First-principles data

At the r²SCAN level, Ac₂H₅ (#141) shows a volume per atom of 14 Å3/atom.